r²SCAN with HSE06 band edges gives a V_Te center in BaW2TeO9 (space group P2_1, No. 4) a charge-state transition level (0/+) referenced to the VBM of 1.29 eV, a charge-state transition level (0/+) under the CBM of 3.32 eV, a charge-state transition level (2-/0) referenced to the VBM of 2.08 eV, a charge-state transition level (2-/0) under the CBM of 2.53 eV, a charge-state transition level (4-/2-) referenced to the VBM of 2.37 eV and a charge-state transition level (4-/2-) under the CBM of 2.25 eV.
r²SCAN gives YIr2Al3 (space group P6/mmm) a magnetic moment per atom of 0.09 μB/atom.
r²SCAN gives B3NO6 (space group C2, No. 5) a K_0 of 1 GPa.
vdW-DF-cx predicts that Sr2BiSbO6 (space group R-3, No. 148) has a computed bandgap energy of 2.24 eV.
GGA-PBEsol gives Ta3AlC2 MAX phase (at 8 gigapascals) an electronic DOS in a window of about ±0.4 eV centered on the Fermi energy of 0.176 states/eV per atom.
r²SCAN with HSE06 band edges predicts that a Mg_In center in ordered In0.5Al0.5N (space group Pmc2_1, No. 26) (remark: further charges may be stable) has an unpaired-electron count n_unp at a net charge of 0 of 1 and an unpaired-electron count n_unp at a net charge of -1 of 0.00.
r²SCAN with spin–orbit coupling gives LaAcNb2O8 (space group I-4, No. 82) a VB spin splitting of 100 meV and an energy separation of the spin-split conduction bands of 0.00 meV.
r²SCAN predicts that a (01-12)-oriented surface of Y3ZrO6 (space group R-3, No. 148) (top layer YO2, then Y, from the bulk band edges) has an E_vac − E_VBM of 3.38 eV.
HSE predicts that Tb4O4(O2)Cl2 (space group R-3m, No. 166) (remark: 4f levels left out) has a computed bandgap energy of 4.87 eV.
r²SCAN with spin–orbit coupling predicts that p-type carriers in YbGa5 (space group I4/mmm, No. 139) (remark: The undoped crystal's own electrons and holes change the coefficient by 10 μV/K or more up to 10²¹ per cm³ at 300 K, up to 10²¹ at 600 K and up to 10²¹ at 900 K, and the second set's often at heavier doping and lower temperature too. Those values, of which some even have their sign reversed, hang on the overlap, and on giving electrons and holes the same relaxation time. r2SCAN can close a real gap) has an absolute Seebeck coefficient S(T = 900 K) at doping level N = 1e+18 cm⁻³ of -30 μV K⁻¹, an absolute Seebeck coefficient S(T = 900 K) at doping level N = 1e+19 cm⁻³ of -30 μV K⁻¹, an absolute Seebeck coefficient S(T = 900 K) at doping level N = 1e+20 cm⁻³ of -31 μV K⁻¹ and an absolute Seebeck coefficient S(T = 900 K) at doping level N = 1e+21 cm⁻³ of -37 μV K⁻¹.
HSE gives potassium magnesium hydride (space group Pm-3m, No. 221) a computed bandgap energy of 3.56 eV.
GAM predicts that Ca5Pd4Ag (space group P4/mmm, No. 123) has a computed bandgap energy of 0.00 eV.
r²SCAN+U+rVV10 predicts that Rb3Mn2I2Cl5 (space group I4/mmm, No. 139) has a m_e* in the ab plane of 0.97 m_e and a m_e* along c of 15 m_e.
r²SCAN+rVV10 predicts that YInSe3 (space group R3m) has a C11 of 76.3 GPa, a C12 of 30.9 GPa, a C13 of 19.4 GPa, a C33 of 49.3 GPa, a C44 of 10.9 GPa and a C14 of 0.2 GPa.
r²SCAN+rVV10 predicts that Cs2PbO2 (space group P-1) has an E_form of -1.43 eV per atom.
r²SCAN+rVV10 predicts that C15H14N2O4 (space group C2/c, No. 15) has a conduction-band effective mass of 5.10 m_e.
r²SCAN+U shifted to the HSE06 gap gives Mn2FeTa6O18 (space group C2/m) a b-axis refractive index at 589 nm of 2.33, a refractive index at 54° from [001] at a wavelength of 589 nm of 2.35 and a principal refractive index at 589 nm (20° from a) of 2.37.
r²SCAN+U gives AgMo2O7 (space group P2_1, No. 4) a density ρ of 4.26 g/cm³.
a learned potential predicts that amorphous Ga–As–Te (14 at.% Ga, 7 at.% As and 79 at.% Te) has a density ρ of 5.500 g/cm³, an atomic number density of 28.602 atoms/nm³ and an average number of nearest neighbors per atom of 2.603.
GGA-PBEsol gives YCo2In (space group Pmma, No. 51) a current-weighted MFP at 300 K of 1.6 nm and a current spin polarisation magnitude abs(P) of 0.0 %.
r²SCAN+rVV10 predicts that SrSb2 (space group P2_1/m, No. 11) has a C46 of 2.2 GPa.
r²SCAN gives a dilute Sc solute in δ-AuSn (space group P63/mmc) (remark: it replaces Sn; with a chemical potential of -0.26 eV for the replaced atom) an enthalpy of solution from the pure element of -1.51 eV.
PBE0 predicts that the Al_In–Mo_In pair in bixbyite indium oxide (space group Ia-3, No. 206) has a binding energy of the complex for Al_In^{0} + Mo_In^{3+} ⇌ (Al_In-Mo_In)^{3+} (positive means attraction) of 0.17 eV, a binding energy of the complex for Al_In^{0} + Mo_In^{2+} ⇌ (Al_In-Mo_In)^{2+} (positive means attraction) of 0.10 eV and a binding energy of the complex for Al_In^{0} + Mo_In^{+} ⇌ (Al_In-Mo_In)^{+} (positive means attraction) of -0.01 eV.
r²SCAN with HSE06 band edges gives a Co_Mg center in Ca2MgO3 (space group P-3m1, No. 164) (under the most favorable growth conditions for the defect) a formation energy in the +3 charge state with the Fermi level at the valence band maximum of -2.32 eV, a formation energy in the +2 charge state with the Fermi level at the valence band maximum of -2.37 eV, a formation energy in the +1 charge state with the Fermi level at the valence band maximum of -1.61 eV, a formation energy in the 0 charge state with the Fermi level at the valence band maximum of 0.03 eV and a formation energy in the -1 charge state with the Fermi level at the valence band maximum of 3.93 eV.
GGA-PBEsol predicts that Pb4S2SeTe (space group P4mm) (+4.5% uniaxial strain along [100], other dimensions held) has an elastic strain energy of 14.72 meV atom⁻¹ and a uniaxial tensile stress (negative in compression) of 3.519 GPa.
r²SCAN with spin–orbit coupling predicts that electron transport in BaCaTa2O7 (space group Immm, No. 71) has an absolute Seebeck coefficient S(T = 600 K) at doping level N = 1e+18 cm⁻³ of -588 μV K⁻¹, an absolute Seebeck coefficient S(T = 600 K) at doping level N = 1e+19 cm⁻³ of -390 μV K⁻¹, an absolute Seebeck coefficient S(T = 600 K) at doping level N = 1e+20 cm⁻³ of -200 μV K⁻¹ and an absolute Seebeck coefficient S(T = 600 K) at doping level N = 1e+21 cm⁻³ of -47 μV K⁻¹.
r²SCAN predicts that isokite (CaMg(PO4)F) has a m_e* along c of 0.45 m_e, a conduction-band effective mass along the bc-plane normal of 0.55 m_e and a b-axis electron effective mass of 0.58 m_e.
r²SCAN+U predicts that LiFe2CrV2O8 (space group P4_32_12, No. 96) has a zone-center phonon frequency shift due to spin-phonon coupling of 46 cm-1 and a lowest q = 0 optical vibrational frequency among the two magnetically ordered states of 127 cm-1.
GGA-PBEsol gives ordered Cd0.5Zn0.5PbSb2 (space group I-4, No. 82) a wavenumber of the lowest-lying optical phonon at the Brillouin zone centre (negative if imaginary) of 29.31 cm-1.
r²SCAN+rVV10 predicts that the 121Sb Mössbauer spectrum of RbBa4Sb3O (space group I4/mcm) has an average Mössbauer isomer shift (IS) referenced to InSb of 0.80 mm/s.
r²SCAN gives amorphous Ta79Cu15Ti6 (remark: a learned potential made the glass; some cells are partly ordered; this method failed its lab check) a total thermal conductivity k (600 K) of 10.5 W/(m·K).
anisotropic Eliashberg theory in r²SCAN gives TmTa4B10 (space group Cmmm, No. 65) an anisotropic Migdal–Eliashberg critical temperature T_c calculated with r²SCAN of 3.0 K.